With r²SCAN, we obtain for ZrRuIrSi2 (I-4m2, tetragonal) a resistivity from phonons at 300 K (in the basal plane) of 32.50 μΩ cm, a resistivity from phonons at 300 K (along c) of 15.34 μΩ cm, an electron-phonon coupling constant λ of 0.433 and an electrons' mean free path at 300 K of 6.321 nm.
With PBEsol, we obtain for Cu6InSn (P-6m2, hexagonal) (on the lattice of Ni6InSn) a resistivity from phonons at 300 K (in the basal plane) of 4.981 μΩ cm, a resistivity from phonons at 300 K (along c) of 3.745 μΩ cm, an electron-phonon coupling constant λ of 0.227 and an electrons' mean free path at 300 K of 19.55 nm.
Calculations on Pd5In (P-62m, hexagonal) (on the lattice of Ag5In) with PBEsol yield a resistivity from phonons at 300 K (in the basal plane) of 16.71 μΩ cm, a resistivity from phonons at 300 K (along c) of 25.64 μΩ cm, an electron-phonon coupling constant λ of 0.307 and an electrons' mean free path at 300 K of 10.30 nm.
Calculations on PdZn3 (I4/mmm, tetragonal) with r²SCAN yield a resistivity from phonons at 300 K (in the basal plane) of 7.825 μΩ cm, a resistivity from phonons at 300 K (along c) of 13.05 μΩ cm, an electron-phonon coupling constant λ of 0.349 and an electrons' mean free path at 300 K of 13.51 nm.